Formula	Space group	Method	Elastic constant (C44) [GPa]	Elastic constant (C55) [GPa]	Elastic constant (C66) [GPa]	Elastic constant (C14) [GPa]	Elastic constant (C15) [GPa]	Elastic constant (C16) [GPa]
Na2H4Te2O7	P-1	DFT (r2SCAN)	13.3	20.5	14.6	-6.2	3.1	-3.5